Computed values

At the r2SCAN+U+rVV10 level, MnSb2F12 (space group P-1) shows a wavenumber shift per unit pressure of the highest-lying mode of 2.7 cm-1/GPa, a Grüneisen constant of the highest-frequency vibration of 0.10, a lowest Grüneisen parameter among modes from 50 cm-1 upward of -0.1 and a bulk modulus of 25 GPa.